At the r2SCAN+rVV10 level, BaNdAgS3 in No. 63 shows a volume of the unit cell (24 atoms) of 603.8 Å³.

At the DFT (PBEsol) level, WMn2Pt in No. 123 shows a unit cell volume of 51.69 Å³ and a number of formula units Z of 1.

At the AM05 level, Y3RhAl3Ge2 in No. 189 shows a unit cell volume (Z = 1) of 172.5 Å³ and a volume per atom of 19.17 Å³.

According to PET-OMAD-S (machine-learned potential), LiCaAgAl in No. 216 has a unit cell volume of 309.2 Å³ and a number of atoms in the cell of 16.

According to mBEEF, YSc2InN in No. 123 has a volume of the unit cell (Z = 1) of 96.80 Å³ and a volume per atom of 19.36 Å³.

At the PET-OMat-S+D3(BJ) (machine-learned potential) level, Ga2AlN3 in P3m1 shows a unit-cell volume of 133.6 Å³ and a number of formula units Z of 2.

At the HSE06+D3 level, Ca2N in No. 166 shows a unit cell volume (hexagonal axes) of 203.0 Å³ and a number of atoms in the cell of 9.

According to r2SCAN+rVV10, Cs3LiSc2Cl9 in No. 164 has a unit-cell volume of 399.9 Å³ and a number of atoms in the cell of 15.